Calculated properties

Crystal	Space group	System	Method	Remark	Result
MoLiO2	C2/m, No. 12	-	r2SCAN meta-GGA	-	mean spins with what they induce (Mo) 2.26 μB
calcium pyrotantalate	Fd-3m, No. 227	-	HSE06 hybrid DFT	-	electronic permittivity 4.13; refractive index 2.03; birefringence 0.000; reflectance below the gap 0.116; electronic polarisability 17.3 Å³ per formula unit
BiYO4	P2/c, No. 13	F(O) defect, Wyckoff position 4g (0.24, 0.06, 0.57), in equilibrium with the host's decomposition products	r²SCAN with HSE06 band edges	-	formation energy with Fermi level in mid gap -0.22 eV
ZnC4N2H4I2	P2_1/m, No. 11	-	r²SCAN+rVV10	-	electron density of states mass 4.0 m_e; effective density of conduction states at 300 K 2e+20 per cm³; distance to the next conduction band 0.20 eV; hole mass 2.4 m_e; hole density of states mass 6.0 m_e; effective density of valence states at 300 K 3.6e+20 per cm³
Au5PbGe	P4/mmm	-	DFT-LDA	-	formation energy 0.03 eV/atom
HgAg2SiTe2Se2	C2, No. 5	-	r²SCAN + spin-orbit coupling	The undoped crystal's own electrons and holes change the coefficient by 10 μV/K or more up to 10¹⁸ per cm³ at 600 K and up to 10¹⁹ at 900 K, and the second set's often at heavier doping and lower temperature too. Those values, of which some even have their sign reversed, hang on the gap, and on giving electrons and holes the same relaxation time. r2SCAN usually makes a gap too narrow. HSE06 gives these bands a gap of 0.88 eV	undoped Seebeck coefficient (best conducting, 300 K) -296 μV/K; undoped Seebeck coefficient (best conducting, 600 K) -251 μV/K; undoped Seebeck coefficient (best conducting, 900 K) -222 μV/K; undoped Seebeck coefficient (second, 300 K) -511 μV/K; undoped Seebeck coefficient (second, 600 K) -277 μV/K; undoped Seebeck coefficient (second, 900 K) -244 μV/K
AlAgGeSe4	I-4, No. 82	-	DFT-LDA	-	hole mass (harmonic mean over directions) 0.258 m_e; shear modulus (Hill average) 19.95 GPa; Young's modulus (Hill average) 52.04 GPa; elastic constant C11 60.14 GPa; elastic constant C12 32.44 GPa
Hf15CaO31	P1, No. 1	-	r²SCAN+rVV10	-	bulk modulus 202 GPa